Calculated properties

According to r2SCAN, on the structure from r2SCANh, In3Sn3RuSi2AsO8 (R3m) has an ε_∞ (r2SCAN) of 7.87.